DFT results

ZnAuF5 (P-1), at 300 K / r²SCAN / a-axis κph within one 100 nm crystallite 2.5 W m⁻¹ K⁻¹ / lattice thermal conductivity along the b axis within a single 100 nm grain 2.3 W m⁻¹ K⁻¹ / intragrain lattice thermal conductivity along c for a grain size of 100 nm 2.5 W m⁻¹ K⁻¹
AuCsO (I4/mmm), at 300 kelvin / r²SCAN+rVV10 / a-axis κph within one 100 nm crystallite 1.0 W m⁻¹ K⁻¹ / lattice thermal conductivity along the b axis within a single 100 nm grain 1.0 W m⁻¹ K⁻¹ / intragrain lattice thermal conductivity along c for a grain size of 100 nm 1.5 W m⁻¹ K⁻¹
Ni2SbSnTi2 (I-42d), at 600 kelvin / r²SCAN (remark: metallic, and in good metals electrons carry most of the heat; the lattice part leaves out scattering by electrons, so may be too high) / a-axis κph within one 100 nm crystallite 4.3 W m⁻¹ K⁻¹ / lattice thermal conductivity along the b axis within a single 100 nm grain 4.3 W m⁻¹ K⁻¹ / intragrain lattice thermal conductivity along c for a grain size of 100 nm 4.2 W m⁻¹ K⁻¹
BiBrSe (Pnma), at 300 kelvin / r²SCAN+rVV10 / a-axis κph within one 100 nm crystallite 0.37 W m⁻¹ K⁻¹ / lattice thermal conductivity along the b axis within a single 100 nm grain 1.7 W m⁻¹ K⁻¹ / intragrain lattice thermal conductivity along c for a grain size of 100 nm 0.48 W m⁻¹ K⁻¹
MnTi(PO4)2 (P21/m), at 600 K / r²SCAN+U / a-axis κph within one 100 nm crystallite 2.4 W m⁻¹ K⁻¹ / lattice thermal conductivity along the b axis within a single 100 nm grain 2.5 W m⁻¹ K⁻¹ / intragrain lattice thermal conductivity along c for a grain size of 100 nm 2.4 W m⁻¹ K⁻¹
Ba3HfMn2O9 (P6_3/mmc), at 300 kelvin / r²SCAN+U / a-axis κph within one 100 nm crystallite 3.7 W m⁻¹ K⁻¹ / lattice thermal conductivity along the b axis within a single 100 nm grain 3.7 W m⁻¹ K⁻¹ / intragrain lattice thermal conductivity along c for a grain size of 100 nm 4.2 W m⁻¹ K⁻¹
BaFScSe2 (P4/mmm), at 300 kelvin / r²SCAN / a-axis κph within one 100 nm crystallite 2.9 W m⁻¹ K⁻¹ / lattice thermal conductivity along the b axis within a single 100 nm grain 2.9 W m⁻¹ K⁻¹ / intragrain lattice thermal conductivity along c for a grain size of 100 nm 6.2 W m⁻¹ K⁻¹
Rb2P2S6 (Immm), at 300 K / r²SCAN+rVV10 / a-axis κph within one 100 nm crystallite 1.1 W m⁻¹ K⁻¹ / lattice thermal conductivity along the b axis within a single 100 nm grain 0.41 W m⁻¹ K⁻¹ / intragrain lattice thermal conductivity along c for a grain size of 100 nm 0.65 W m⁻¹ K⁻¹